First-principles data

Hf2RuPdP2 [Fdd2, orthorhombic] / DFT-r2SCAN / unit cell volume (Z = 8): 843.4 Å³
CdZnTe2 [I-42d, tetragonal] / r²SCAN+rVV10 / unit cell volume (16 atoms): 498.6 Å³
PdIn4 [P4/nbm, tetragonal] / MACE-MPA-0 (machine-learned potential) / conventional cell volume: 243.9 Å³ / number of formula units Z: 2
Y5Tl2B8 [R-3m, rhombohedral] / r²SCAN+rVV10 / volume of the conventional unit cell (hexagonal axes): 665.5 Å³ / number of formula units Z: 3
LaYMn2Os2P4 [C222, orthorhombic] / vdW-DF3-opt2 / unit cell volume: 315.5 Å³ / number of atoms in the cell: 20 / volume per atom: 15.78 Å³
Heusler Ni2MnGe [Fm-3m, cubic] / DFT-r2SCAN / volume of the unit cell (16 atoms): 191.8 Å³
MgAu5Zn2 [Fmm2] / DFT-r2SCAN / cell volume (Z = 4): 530.9 Å³
Hf6NO [P-3] / DFT-r2SCAN / unit-cell volume: 413.8 Å³ / number of formula units Z: 3
CdHfO3 [R-3] / DFT-HSE06 / volume of the conventional unit cell (hexagonal axes): 394.1 Å³ / number of formula units Z: 6
Sc2IrCuIn4 [Amm2, orthorhombic] / DFT-r2SCAN / unit-cell volume (Z = 2): 319.5 Å³ / volume per atom: 19.97 Å³
MoPt2-type VPt2 / DFT-r2SCAN / volume of the conventional unit cell (Z = 2): 87.90 Å³
TlGaZrCl6 [P-31c, trigonal] / r²SCAN+rVV10 / unit cell volume (Z = 2): 550.4 Å³
SrGaAl2Si [P-3m1, trigonal] / DFT-PBE / volume of the conventional unit cell: 235.4 Å³ / number of formula units Z: 2
RbZnBi [P-6m2, hexagonal] / DFT-PBEsol / unit cell volume: 106.1 Å³ / number of atoms in the cell: 3
Rb2Mo2O7 [P-3m1] / DFT-r2SCAN / unit cell volume (Z = 1): 263.2 Å³
PbCdPF [P4/nmm, tetragonal] / optB88-vdW / cell volume: 166.1 Å³ / number of formula units Z: 2